{"compound": "orthorhombic Rh₂Hf₇B₁₁", "space_group": "Cmcm", "system": "(010) slab", "method": "r2SCAN", "oxygen adsorption energy calculated with the r²SCAN functional [eV]": -1.14}
{"compound": "Ni3Cu6Ag2Au2Al6", "space_group": "Cmmm", "system": "(010) surface", "method": "r2SCAN", "oxygen adsorption energy calculated with the r²SCAN functional [eV]": 1.52}
{"compound": "AlB2-type vanadium diboride", "system": "(101̄1) slab", "method": "r2SCAN", "oxygen adsorption energy calculated with the r²SCAN functional [eV]": -1.281}